Computed values

Na6Pb3P4S16 [R3m]
functional: r2SCAN shifted to the HSE06 gap + SOC
long-wavelength refractive index: 2.33
electronic contribution to the dielectric constant: 5.42
refractive index at a wavelength of 589 nm: 2.48
long-wavelength birefringence: 0.071
589 nm birefringence: 0.096
Abbe coefficient: 11

Cr1 Mn5 O24 P6 [P1]
functional: r2SCAN+U shifted to the HSE06 gap
long-wavelength refractive index: 1.96
electronic contribution to the dielectric constant: 3.84
refractive index at a wavelength of 589 nm: 2.20
long-wavelength birefringence: 0.079
589 nm birefringence: 0.172
optical absorption edge at 1 μm⁻¹ (direct transitions only): 2.21 eV

F6 Mn1 Sn1 [P312]
functional: r2SCAN+U shifted to the HSE06 gap
long-wavelength refractive index: 1.49
electronic contribution to the dielectric constant: 2.21
refractive index at a wavelength of 589 nm: 1.50
long-wavelength birefringence: 0.014
589 nm birefringence: 0.016
Abbe coefficient: 55

Cs1 Rb1 Se1 [Pnma]
functional: r2SCAN+rVV10 shifted to the HSE06 gap
long-wavelength refractive index: 1.95
electronic contribution to the dielectric constant: 3.81
refractive index at a wavelength of 589 nm: 2.05
long-wavelength birefringence: 0.020
589 nm birefringence: 0.027
Abbe coefficient: 12

C4H8O2S2 [P21/c]
functional: r2SCAN+rVV10 shifted to the HSE06 gap
long-wavelength refractive index: 1.71
electronic contribution to the dielectric constant: 2.92
refractive index at a wavelength of 589 nm: 1.73
long-wavelength birefringence: 0.097
589 nm birefringence: 0.102
Abbe coefficient: 49

Am1 Cl6 Cu1 [C2/m]
functional: r2SCAN+rVV10 shifted to the HSE06 gap
long-wavelength refractive index: 2.32
electronic contribution to the dielectric constant: 5.36
refractive index at a wavelength of 589 nm: 3.53
long-wavelength birefringence: 0.640
589 nm birefringence: 2.600
optical absorption edge at 1 μm⁻¹ (direct transitions only): 1.81 eV

(NH4)2In2B2P4O16(OH)2 [P-1]
functional: r2SCAN shifted to the HSE06 gap
long-wavelength refractive index: 1.59
electronic contribution to the dielectric constant: 2.53
refractive index at a wavelength of 589 nm: 1.60
long-wavelength birefringence: 0.020
589 nm birefringence: 0.020
Abbe coefficient: 79

Ba2 N2 Te1 [C2/c]
functional: r2SCAN+rVV10 shifted to the HSE06 gap
long-wavelength refractive index: 2.61
electronic contribution to the dielectric constant: 6.83
refractive index at a wavelength of 589 nm: 2.59
long-wavelength birefringence: 0.585
589 nm birefringence: 0.767
optical absorption edge at 1 μm⁻¹ (direct transitions only): 1.41 eV

Cr1 O4 Zr1 [P1]
functional: r2SCAN+U shifted to the HSE06 gap
long-wavelength refractive index: 2.32
electronic contribution to the dielectric constant: 5.39
refractive index at a wavelength of 589 nm: 2.49
long-wavelength birefringence: 0.125
589 nm birefringence: 0.183
optical absorption edge at 1 μm⁻¹ (direct transitions only): 2.50 eV

Br2 Ni1 S6 [P-1]
functional: r2SCAN+rVV10 shifted to the HSE06 gap
long-wavelength refractive index: 2.45
electronic contribution to the dielectric constant: 6.02
refractive index at a wavelength of 589 nm: 2.64
long-wavelength birefringence: 0.573
589 nm birefringence: 0.692
optical absorption edge at 1 μm⁻¹ (direct transitions only): 2.38 eV

H2 I1 Na1 Se1 [Pmma]
functional: r2SCAN+rVV10 shifted to the HSE06 gap
long-wavelength refractive index: 1.82
electronic contribution to the dielectric constant: 3.30
refractive index at a wavelength of 589 nm: 1.87
long-wavelength birefringence: 0.187
589 nm birefringence: 0.217
Abbe coefficient: 22

Br2 Cu1 [C2/m]
functional: r2SCAN+rVV10 shifted to the HSE06 gap
long-wavelength refractive index: 2.32
electronic contribution to the dielectric constant: 5.37
refractive index at a wavelength of 589 nm: 3.02
long-wavelength birefringence: 0.728
589 nm birefringence: 1.708
optical absorption edge at 1 μm⁻¹ (direct transitions only): 2.28 eV